Computed values

Rb2Cd2BiAs (space group P4mm) was studied in r²SCAN+rVV10, where its electron eff. mass (ab plane) equals 0.13 m_0 and its electron effective mass m_e* along the c direction equals 3.3 m_0.
Within r²SCAN+rVV10, monoclinic S3Se3Zr2 (space group Pm, monoclinic) is found to have a m_e* along b of 0.42 m_0, an electron m* at 4° relative to the a axis of 0.77 m_0 and an electron effective mass in a direction tilted 4 degrees from the perpendicular to the ab plane of 3.0 m_0.
CuZn2F8 (space group P-1) was studied in r²SCAN+rVV10, where its effective mass of electrons at an angle of 13° to the crystallographic b axis equals 21 m_0.
orthorhombic B14FeMg (space group Imma, orthorhombic) was studied in r²SCAN, where its electron effective mass along the a axis equals 0.31 m_0, its m_e* along b equals 0.72 m_0 and its electron effective mass m_e* along the c direction equals 1.0 m_0.
monoclinic C15H18BrNO3 (space group P2_1, monoclinic) was studied in r²SCAN+rVV10, where its m_e* along b equals 28 m_0.
Within r²SCAN+rVV10, trigonal Cl6Mg2Pb (space group P-31m, trigonal) is found to have an electron eff. mass (ab plane) of 1.6 m_0 and an electron effective mass m_e* along the c direction of 0.73 m_0.
Within r²SCAN+rVV10, monoclinic CdI2O2Pb2 (space group C2/m, monoclinic) is found to have a m_e* along b of 0.36 m_0, an electron m* at 10° relative to the a axis of 0.37 m_0 and an electron effective mass in a direction tilted 10 degrees from the perpendicular to the ab plane of 1.1 m_0.
Within r²SCAN+rVV10, In3ZrF7 (space group P1) is found to have an electron m* at 25° relative to [110] of 0.47 m_0, an electron m* at 17° relative to [1−10] of 0.80 m_0 and an electron effective mass in a direction tilted 17 degrees from the perpendicular to the ab plane of 0.92 m_0.
Sr4Fe3WO12 (space group P4/mmm) was studied in r²SCAN+U, where its electron eff. mass (ab plane) equals 2.3 m_0 and its electron effective mass m_e* along the c direction equals 0.44 m_0.
Ra2GdAg5S6 (space group C2/m) was studied in r²SCAN, where its m_e* along b equals 0.47 m_0, its m_e* (2° from a*) equals 0.65 m_0 and its m_e* (2° from [001]) equals 1.1 m_0.
Within r²SCAN, trigonal cadmium(II) oxide (space group P3m1, trigonal) is found to have an electron eff. mass (ab plane) of 0.058 m_0 and an electron effective mass m_e* along the c direction of 0.079 m_0. Experimentally, CdO (Fm-3m) has an electron mass of 0.2 m_e (300 K).
monoclinic C9H13N3O5 (space group P2_1, monoclinic) was studied in r²SCAN+rVV10, where its m_e* along b equals 5.5 m_0.
Within r²SCAN+rVV10, claudetite (As2O3) (space group P21/c) is found to have a m_e* (8° from [001]) of 0.97 m_0, a m_e* along b of 1.0 m_0 and a m_e* (8° from a*) of 9.0 m_0.
Within r²SCAN+rVV10, orthorhombic calcium chlorite (space group Ccce, orthorhombic) is found to have an electron effective mass m_e* along the c direction of 0.63 m_0, an electron effective mass along the a axis of 0.66 m_0 and a m_e* along b of 1.2 m_0.
SrCuCmS3 (space group Cmcm) was studied in r²SCAN, where its electron effective mass along the a axis equals 0.50 m_0, its m_e* along b equals 0.94 m_0 and its electron effective mass m_e* along the c direction equals 1.1 m_0.
Within r²SCAN, monoclinic O9Ta3Y (space group P2_1/m, monoclinic) is found to have a m_e* along b of 0.71 m_0, a m_e* (25° from [001]) of 1.1 m_0 and a m_e* (25° from a*) of 3.0 m_0.
Within r²SCAN, tetragonal Cu10S13Sb4Zn2 (space group I-42m, tetragonal) is found to have an electron eff. mass (ab plane) of 0.68 m_0 and an electron effective mass m_e* along the c direction of 1.1 m_0.
Within r²SCAN+rVV10, monoclinic NpPu2Te6Tl3 (space group C2/m, monoclinic) is found to have an electron m* at 11° relative to [10−1] of 9.0 m_0, a m_e* along b of 12 m_0 and an electron m* at 6° relative to [101] of 25 m_0.
Within r²SCAN+rVV10, C13H18N2O (space group P21) is found to have a m_e* along b of 2.1 m_0, a m_e* (3° from a*) of 3.8 m_0 and a m_e* (3° from [001]) of 12 m_0.
K2LiAsS4 (space group Fddd) was studied in r²SCAN+rVV10, where its electron effective mass m_e* along the c direction equals 1.4 m_0, its electron effective mass along the a axis equals 1.6 m_0 and its m_e* along b equals 2.5 m_0.
Within r²SCAN, monoclinic BaBeLa2O5 (space group P2_1/c, monoclinic) is found to have a m_e* (12° from a*) of 2.2 m_0, a m_e* along b of 3.7 m_0 and a m_e* (12° from [001]) of 4.0 m_0.
Within r²SCAN+rVV10, triclinic C8H15FN6O4S (space group P-1, triclinic) is found to have an electron m* at 2° relative to the a axis of 2.1 m_0 and an effective mass of electrons at an angle of 13° to the crystallographic b axis of 24 m_0.
triclinic Co(C4H6N8)(N3)2 (space group P-1, triclinic) was studied in r²SCAN+rVV10, where its electron m* at 6° relative to the a axis equals 19 m_0.
monoclinic Cl8Na2Ti3 (space group C2/m, monoclinic) was studied in r²SCAN+U, where its electron m* at 4° relative to the a axis equals 3.0 m_0, its m_e* along b equals 3.3 m_0 and its electron effective mass in a direction tilted 4 degrees from the perpendicular to the ab plane equals 12 m_0.